Simulation summary

1. Mg2ZrRh4Sn (P4/mmm): r²SCAN modulus of rigidity 68.5 GPa, Young's modulus (Y) 180 GPa, Poisson ratio 0.32, ρ_calc 8.81 g/cm^3, modulus of hydrostatic compression 164 GPa, A_U 0.69
2. cubic NiPt(CN)₆ (Fm3̄m): r²SCAN modulus of rigidity 18.4 GPa, Young's modulus (Y) 50.2 GPa, Poisson ratio 0.37, ρ_calc 2.42 g/cm^3, modulus of hydrostatic compression 62.7 GPa, A_U 8.4
3. tetragonal La₂Ni₃AgSn₄ (P4̄m2): r²SCAN modulus of rigidity 35.8 GPa, Young's modulus (Y) 95.6 GPa, Poisson ratio 0.33, ρ_calc 8.11 g/cm^3, modulus of hydrostatic compression 95.7 GPa, A_U 0.27
4. MgPd6Cu (P4/mmm): r²SCAN modulus of rigidity 43.3 GPa, Young's modulus (Y) 119 GPa, Poisson ratio 0.38, ρ_calc 10.3 g/cm^3, modulus of hydrostatic compression 160 GPa, A_U 1.6
5. tetragonal SrCu₉Si₄ (I4/mcm): r²SCAN modulus of rigidity 77.5 GPa, Young's modulus (Y) 195 GPa, Poisson ratio 0.26, ρ_calc 6.80 g/cm^3, modulus of hydrostatic compression 136 GPa, A_U 0.11
6. tetragonal LiAgCdGeS₄ (I4̄): r²SCAN modulus of rigidity 18 GPa, Young's modulus (Y) 47 GPa
7. monoclinic SrSc₂F₈ (C2/m): r²SCAN modulus of rigidity 31.8 GPa, Young's modulus (Y) 87.0 GPa, Poisson ratio 0.37, ρ_calc 4.31 g/cm^3, modulus of hydrostatic compression 109 GPa, A_U 14
8. trigonal Nb₆Mo₂Ga (P3̄m1): r²SCAN modulus of rigidity 62.7 GPa, Young's modulus (Y) 170 GPa, Poisson ratio 0.35, ρ_calc 8.84 g/cm^3, modulus of hydrostatic compression 194 GPa, A_U 0.06
9. potassium Kurrol's salt (KPO₃): r²SCAN modulus of rigidity 16.0 GPa, Young's modulus (Y) 40.5 GPa, Poisson ratio 0.27, ρ_calc 2.42 g/cm^3, modulus of hydrostatic compression 28.0 GPa, A_U 1.3 [measured: KPO3 (phase not stated): density = 2.392 g/cm³]
10. monoclinic Sr₂BiFeO₆ (P2₁/c): r2SCAN+U modulus of rigidity 71.8 GPa, Young's modulus (Y) 185 GPa, Poisson ratio 0.29, ρ_calc 6.72 g/cm^3, modulus of hydrostatic compression 146 GPa, A_U 0.08
11. NdGa2 (P6/mmm): r²SCAN modulus of rigidity 62.3 GPa, Young's modulus (Y) 148 GPa, Poisson ratio 0.18, ρ_calc 6.99 g/cm^3, modulus of hydrostatic compression 76.0 GPa, A_U 0.14
12. orthorhombic LaY₂S₄ (Cmcm): r²SCAN modulus of rigidity 38.8 GPa, Young's modulus (Y) 100 GPa, Poisson ratio 0.29, ρ_calc 4.39 g/cm^3, modulus of hydrostatic compression 78.0 GPa, A_U 0.33
13. tetragonal Ga₅Al₃As₈ (P4̄): r²SCAN modulus of rigidity 47 GPa, Young's modulus (Y) 115 GPa
14. Sr2ZnAs2 (Ibam): r2SCAN+rVV10 modulus of rigidity 29 GPa, Young's modulus (Y) 73 GPa
15. tetragonal LaCoRuP₂ (I4̄m2): r²SCAN modulus of rigidity 67.2 GPa, Young's modulus (Y) 173 GPa, Poisson ratio 0.28, ρ_calc 7.08 g/cm^3, modulus of hydrostatic compression 127 GPa, A_U 0.94
16. MnSbS2Cl (Pnma): r2SCAN+rVV10 modulus of rigidity 26.0 GPa, Young's modulus (Y) 64.9 GPa, Poisson ratio 0.25, ρ_calc 4.22 g/cm^3, modulus of hydrostatic compression 41.7 GPa, A_U 0.31